crystal; symmetry; system; observed; theory; remark; result
HfZn₂Ge; P4/mmm, No. 123; -; -; r2SCAN; -; states at Fermi level with spin-orbit coupling 0.33 per eV per atom
Hf₂Pt₂AlSb; I4̄2d, No. 122; electrons as charge carriers; -; HSE06 with spin–orbit coupling; -; "highest power factor over relaxation time (300 K) 11 ×10¹⁰ W/(m K² s); highest power factor over relaxation time (600 K) 28 ×10¹⁰ W/(m K² s); highest power factor over relaxation time (900 K) 50 ×10¹⁰ W/(m K² s)"
Zr4CuC2N; R-3m; -; -; PBEsol; -; "elastic constant C33 247.4 GPa; elastic constant C44 113.0 GPa; Poisson's ratio (Hill average) 0.257; longitudinal speed of sound in a polycrystal 6.872 km/s; transverse speed of sound in a polycrystal 3.929 km/s; elastic Debye temperature 541.2 K"
CaHF (calcium hydride fluoride); P4̄3m, No. 215; -; -; SCAN+rVV10; -; "onset of strong absorption (10 per μm) 4.159 eV; reflectance at 589 nm 7.076 %; refractive index at 589 nm 1.725; extinction coefficient at 589 nm 0.000; refractive index at 193 nm 2.003; extinction coefficient at 193 nm 0.314"
SrHfNb2O8; P-3m1; on the lattice of SrHfV2O8; -; DD-r2SCANH; -; calculated smallest direct gap 7.277 eV
Cu₂CdSiTeSe₃; Cm, No. 8; electrons as charge carriers; -; r2SCAN with spin–orbit coupling; The undoped crystal's own electrons and holes change the coefficient by 10 μV/K or more up to 10¹⁸ per cm³ at 900 K, and the second set's often at heavier doping and lower temperature too. Those values hang on the gap, and on giving electrons and holes the same relaxation time. r2SCAN usually makes a gap too narrow. HSE06 gives these bands a gap of 1.28 eV; "highest power factor over relaxation time (300 K) 2.1 ×10¹⁰ W/(m K² s); highest power factor over relaxation time (600 K) 8.3 ×10¹⁰ W/(m K² s); highest power factor over relaxation time (900 K) 18 ×10¹⁰ W/(m K² s)"
Li₄Sc₃InS₈; R3̄m, No. 166; -; -; r2SCAN shifted to the HSE06 gap; -; "calculated onset above band gap 0.11 eV; onset of direct absorption at 10 per μm 3.36 eV; direct absorption at 589 nm 0.00 per μm; efficiency of an ideal solar cell 0.5 μm thick by direct absorption 12.4 %"
1T-silicon ditelluride; -; -; -; r2SCAN+D3(BJ); -; "density of states within about 0.2 eV of the Fermi level 0.396 states/eV per atom; mean Fermi velocity 5.184 10⁵ m/s"
willemite-II Si3N4; I-43d; (100) surface; Si3N4 (phase not stated): mean surface energy 1.8 J/m² (clean powder); r2SCAN; -; surface energy 2.88 J/m2
Mg₂ZnO₃; P3̄m1, No. 164; on the lattice of Mg2CdO3; -; HSE06+BSE; -; refractive index at 589 nm with excitons 1.988
Nb₂RhZn; P4/mmm, No. 123; -; -; r2SCAN; -; "nearest neighbours (Nb–Nb) 2.78 Å; nearest neighbours (Rh–Zn) 2.78 Å"
YbCmSe3; Cmcm; -; -; r2SCAN+rVV10; "Two compounds that might be among its lowest competing phases, Yb11Cm4Se22 (structure by analogy, space group C2/m, with 37 atoms in its primitive cell) and Yb3CmSe6 (structure by analogy, space group P2_1/m, with 20 atoms in its primitive cell), went uncalculated, so the energy above the hull may be too low; One structure of this formula that might lie lower, YbCmSe3 (structure by analogy, space group P2_1/m, with 20 atoms in its primitive cell), went uncalculated, so the energy above the hull may be too low"; energy above hull 43 meV/atom
Lu₃B₅O₁₂; Pmna, No. 53; point defect Cl_O, site 4h at 0 0.24 0.07, in the growth that favours it most; -; r2SCAN with HSE06 band edges; -; formation energy with Fermi level in mid gap 2.46 eV
Mg₃BiSb; P1̄, No. 2; -; -; r2SCAN+rVV10; -; "elastic constant (C24) 9.4 GPa; elastic constant (C25) 0.4 GPa; elastic constant (C26) 0.9 GPa; elastic constant (C34) 1.6 GPa; elastic constant (C35) 0.2 GPa; elastic constant (C36) 0.2 GPa"
cubic copper oxyselenite; -; -; -; r2SCAN+U; -; "energy above hull 2 meV/atom; density 5.03 g/cm³"
Ca₂AmSbO₆; Pc, No. 7; -; -; r2SCAN; -; "other spins edge below the valence band top 1.79 eV; other spins edge above the conduction band bottom 2.12 eV"